First-principles data

| Compound | Space group | Case | Method | Remark | Result |
|---|---|---|---|---|---|
| rhombohedral In2KCsF6 | R3, rhombohedral | biaxial ε∥ = +2.4%, (10-10) plane | HLE17 | doubtful | mh* (harmonic average over directions) 2.705 m_0 |
| monoclinic PdFe2CsCl8 | C2/m, monoclinic | - | r2SCAN+U+rVV10 shifted to the HSE06 gap | - | computed blueshift of the absorption onset from the bandgap 0.05 eV; photon energy hν at the 10 per micron onset of direct absorption 1.70 eV; ideal PCE at 0.5 μm absorber thickness (direct transitions only) 28.0 % |